| crystal | symmetry | system | functional | remark | result | experiment |
|---|---|---|---|---|---|---|
| Hf2CoB2 | P4/mbm | - | r2SCAN meta-GGA | - | mean Bader charge on hafnium atoms 1.65 e; mean Bader charge on cobalt atoms -0.52 e; mean Bader charge on boron atoms -1.39 e | - |
| orthorhombic BF₄NO(001) | P2₁2₁2₁ | - | r²SCAN+rVV10 | - | valence band maximum below the vacuum level 9.57 eV | - |
| orthorhombic Hf₂NbO₈Ti(010) | Cmmm | 10.2 Å slab | r2SCAN meta-GGA | - | work function φ 3.96 eV | - |
| CaMgSi2O6 | C2/c | Si on Mg's site | r²SCAN with HSE06 band edges | further charges may be stable | number of unpaired electrons in the +2 charge state 0.00; number of unpaired electrons in the +1 charge state 1; number of unpaired electrons in the 0 charge state 0.00 | - |
| AlNaO₆Si₂ jadeite | - | - | r2SCAN meta-GGA | - | r2SCAN-calculated gap in the absence of spin-orbit effects 6.35 eV | - |
| cubic AuBa₂P | Fm3̄m | ε_biax = +1.5% in the (111) plane, all other strains zero | MACE-MPA-0 (machine-learned potential) | - | ΔE vs. the undeformed cell 2.817 meV atom⁻¹; ⟨σ_∥⟩ (tension positive) 0.905 GPa | - |
| MoₓW₁₋ₓS₂ (x = 0.256) | R3m | random alloy | r²SCAN+rVV10 | - | volume 18.1 Å3/atom | - |
| triclinic F₁₂Sb₂Sr | P1̄ | - | GW (G0W0@r²SCAN) | - | calculated smallest direct gap 9.73 eV; quasiparticle weight at the valence band maximum 0.80; quasiparticle residue at the bottom of the conduction band 0.87; calculated energy gap including spin-orbit interaction 9.73 eV; calculated lowest direct bandgap including spin-orbit interaction 9.73 eV | - |
| orthorhombic GaLaRu | Pnma | - | r2SCAN meta-GGA | - | avg. Im ε_inter for λ from 800 to 2500 nm 31 | - |
| rhombohedral Am₃NaO₆Ta | R3̄c | - | r2SCAN meta-GGA | - | enthalpy of formation -2.87 eV/atom | - |
| Ti2GaAl5 | Pbam | - | r2SCAN meta-GGA | - | imaginary part of the interband dielectric function at 3 eV 15; imaginary part of the interband dielectric function at 5 eV 16 | - |
| orthorhombic AgGa₄ | Cmcm | - | r2SCAN meta-GGA | - | Fermi-level density of states 0.29 per eV per atom | - |
| Rb6AgCl5 | C2/m | - | r²SCAN+rVV10 | - | average Bader volume per Rb atom 29.5 Å^3; average Bader volume per Ag atom 51.9 Å^3; average Bader volume per Cl atom 40.8 Å^3 | - |
| Zn2Ga2O5 | P63/mmc | - | HSE06 hybrid DFT | - | calculated bandgap 3.04 eV | - |
| cubic Al₁₂W | Im3̄ | Al 2p3/2 core level | HSE06 hybrid DFT | - | core-level binding energy referenced to the Fermi level 72.40 eV | - |
| FeGe2 | I4/mcm | - | TM | - | DOS near E_F (about ±0.2 eV) 0.410 states/eV per atom; spin polarisation near the Fermi level -1.89 %; max. atomic spin moment m_s 1.471 Bohr magnetons | ordered moment = 1 μB (for Fe, 4.2 K, approximate) |
| cubic KNaSnSr | F4̄3m | constrained to the KNaCaSn lattice | DFT-LDA | - | calculated minimum direct band gap 0.908 eV | - |
| monoclinic LaSb₃Se₆ | P2₁/m | - | G0W0 with spin-orbit coupling | - | calculated bandgap 1.19 eV | - |
| monoclinic CsMoO₈P₂ | P2₁/c | - | r²SCAN+U | - | bulk modulus B 38 GPa | - |
| CuCd2GaSe4 | I-42m | holes | r²SCAN with spin–orbit coupling | The undoped crystal's own electrons and holes change the coefficient by 10 μV/K or more up to 10¹⁸ per cm³ at 600 K and up to 10¹⁹ at 900 K, and the second set's often at heavier doping and lower temperature too. Those values, of which some even have their sign reversed, hang on the gap, and on giving electrons and holes the same relaxation time. r2SCAN usually makes a gap too narrow. HSE06 gives these bands a gap of 1.29 eV | maximum power factor divided by relaxation time at 300 K with a Seebeck coefficient magnitude of at least 100 μV/K 11 ×10¹⁰ W/(m K² s) | - |
| tetragonal Mn₃P | I4̄ | - | r2SCAN meta-GGA | - | calculated bandgap 0.00 eV | - |
| orthorhombic Ga₇Pd₅Y | Imm2 | - | r2SCAN meta-GGA | - | imaginary part of the interband dielectric function at 3 eV 13; imaginary part of the interband dielectric function at 5 eV 8.5 | - |
| cubic In₇Np | Fm3̄m | - | r2SCAN meta-GGA | - | Np 6d PDOS per atom integrated over occupied states 2.7; normalized first moment of the occupied Np 6d projected density of states about E_F -2.40 eV; Np 5f PDOS per atom integrated over occupied states 4.1; normalized first moment of the occupied Np 5f projected density of states about E_F -1.32 eV; In 5s PDOS per atom integrated over occupied states 1.2; normalized first moment of the occupied In 5s projected density of states about E_F -4.82 eV | - |
| monoclinic Al₂CuPd₈ | C2/m | - | r2SCAN meta-GGA | - | modulus of rigidity 49.1 GPa; modulus of elasticity 134 GPa; Poisson coefficient 0.37; mass density 10.2 g/cc; bulk modulus (K) 172 GPa; A_U 1.7 | - |
| monoclinic CrNa₃Np₂S₆ | C2/m | - | r2SCAN meta-GGA | - | net magnetic moment μ 0.92 μ_B/atom | - |
| monoclinic S₄TiW | Cm | NM calculation | r²SCAN+rVV10 | - | mass density 5.30 g/cc; cohesive energy per atom 5.41 eV/atom; DOS at E_F 0.267 per eV per atom | - |
| rhombohedral BiRb₃Se₈U₃ | R3̄m | - | r²SCAN+rVV10 | - | m(U) 2.46 Bohr magnetons | - |
| SnGe4S2Te3 | Cm | - | r2SCAN meta-GGA | - | average electron effective mass 0.24 m₀ | - |
| hexagonal Ba₃Fe₂O₉Pt | P6₃mc | - | r²SCAN+U | - | elastic constant C11 222 GPa; elastic constant C12 84.5 GPa; elastic constant C13 71.7 GPa; elastic constant C33 246 GPa; elastic constant C44 48.7 GPa | - |
| monoclinic F₆KNa₂Tl₃ | C2/m | - | r2SCAN meta-GGA | - | energy offset between the first and second valence bands 0.25 eV | - |
| orthorhombic Au₈PdSn₂ | Immm | - | r2SCAN meta-GGA | - | (ρλ)_max (worst transport axis) 16.2 ×10⁻¹⁶ Ω m² | - |
| rhombohedral AsB₂Sb | R3m | (0001) in-plane biaxial strain of +0.8% | TM | - | ΔE vs. the undeformed cell 1.841 meV atom⁻¹; ⟨σ_∥⟩ (tension positive) 2.369 GPa | - |